Simulation summary

Task: estimate the DFT-PBEsol result for TiVSi4 in F222.
Answer: unit cell volume 314.9 Å³ and number of atoms in the cell 24

Task: estimate the DFT-r2SCAN result for Mg38TeSe31S6 in P-6, no. 174.
Answer: unit cell volume (Z = 1) 1539 Å³

Task: estimate the DFT-HSE06 result for HfZrN in Pmn21, no. 31.
Answer: unit-cell volume 93.81 Å³ and number of formula units Z 2

Task: estimate the LAK result for CaZr2Ir2 in I4/mmm.
Answer: unit cell volume (Z = 2) 231.2 Å³

Q: What does DFT-r2SCAN give for Ti5In in Amm2, no. 38?
A: The cell volume is 215.6 Å³, the number of atoms in the cell is 12 and the volume per atom is 17.96 Å³.

Task: estimate the DFT (LDA) result for NaBiO2 in R-3m.
Answer: cell volume (hexagonal axes, Z = 3) 175.2 Å³

Q: What does DFT-r2SCAN give for Hf2ZrMn in P4/mmm, no. 123?
A: The unit cell volume is 82.28 Å³ and the number of formula units Z is 1.

Q: What does WC give for CaPdAs2O6 in R3?
A: The unit cell volume (hexagonal axes) is 424.9 Å³, the number of formula units Z is 3 and the volume per atom is 14.16 Å³.

Q: What does DFT-HSE06 give for Ga6In2As7Sb in Cm, no. 8?
A: The conventional cell volume is 797.6 Å³ and the number of formula units Z is 2.

Task: estimate the DFT-r2SCAN result for SrCa2O3 in P-3m1, no. 164.
Answer: unit cell volume (Z = 1) 89.10 Å³

Q: What does Tersoff (force field) give for SiGe in P63mc, no. 186?
A: The volume of the conventional unit cell is 170.2 Å³ and the number of atoms in the cell is 8.

Task: estimate the DFT-PBEsol result for Sr4As2ClBr in Imma, no. 74.
Answer: volume of the unit cell (32 atoms) 980.5 Å³ and volume per atom 30.64 Å³